Calculated properties

PBEsol+DMFT predicts that Al₃IrNb₂ (P6₃/mmc, #194) has an electronic heat capacity coefficient of 8.220 mJ/(mol K²).